Computed values

formula & space group & system & method & result \\
\hline
ferroelectric orthorhombic HfO$_2$ & - & Ti-on-Hf substitution neighboring a native O interstitial (Ti$_{Hf}$–O$_{i}$) & HSE06 & net magnetic moment of the defect with charge +2 0 μ_B; net magnetic moment of the defect with charge 0 0 μ_B; net magnetic moment of the defect with charge -2 0 μ_B; net magnetic moment of the defect with charge -3 1 μ_B; net magnetic moment of the defect with charge -4 2 μ_B \\
orthorhombic Y$_2$MgRh$_2$ & Immm & - & r2SCAN & bare intraband plasma frequency ħω_p 4.08 eV; minimum unscreened plasma energy over polarizations 3.62 eV; lowest plasmon excitation energy 9.10 eV; solar absorptivity of the opaque material 45 %; visible light transmittance of a 10 nm film 31 %; width of the hyperbolic frequency range 0.00 eV \\
monoclinic Ca$_4$AsTe$_2$Br & P2/m & - & r2SCAN+rVV10 & E above hull 39 meV per atom; atomization energy per atom 4.13 eV/atom; mass per unit volume 4.00 g/cm³; SOC-corrected formation energy -1.825 eV/atom \\
tetragonal Sr$_2$CuGa$_3$Sn$_4$ & P$\bar{4}$m2 & - & r2SCAN & 4d-projected local density of states at the Fermi level per eV per strontium atom 0.17; 3d-projected local density of states at the Fermi level per eV per copper atom 0.073; 4s-projected local density of states at the Fermi level per eV per gallium atom 0.069; 4p-projected local density of states at the Fermi level per eV per gallium atom 0.16; 5s-projected local density of states at the Fermi level per eV per tin atom 0.053; 5p-projected local density of states at the Fermi level per eV per tin atom 0.28 \\
RbKAu4As2 & I-4 & - & r2SCAN+rVV10 & per-atom electron population of the occupied As(4s) states 1.7; centre of gravity of the occupied As 4s states with respect to the top of the valence band -11.59 eV; per-atom electron population of the occupied As(4p) states 4.1; centre of gravity of the occupied As 4p states with respect to the top of the valence band -3.23 eV \\
rhombohedral Ni$_2$Cu$_3$ & R$\bar{3}$m & u: 8.5, double counting: following, bands: pbesol, kelvin: 600 & PBEsol+DMFT at 600 K with U = 8.5 eV & magnetic-ion contribution to the states at the poorer edge of the DMFT gap (0 if there is no gap or a wide band sets it) 0.00 % \\
rhombohedral Mg$_{16}$Al$_{12}$Ge & R3m & - & r2SCAN & per-atom electron population of the occupied Al(3p) states 3.0; occupied Al 3p band center relative to the Fermi level -3.32 eV; per-atom electron population of the occupied Ge(4s) states 1.7; occupied Ge 4s band center relative to the Fermi level -7.73 eV; per-atom electron population of the occupied Ge(4p) states 3.0; occupied Ge 4p band center relative to the Fermi level -3.36 eV \\
rhombohedral ordered MgSe$_{0.5}$S$_{0.5}$ & R$\bar{3}$m & Yb-on-Mg substitution (Yb$_{Mg}$), under the most favorable growth conditions for the defect & r2SCAN with HSE06 band edges & defect formation energy at mid-gap 0.45 eV \\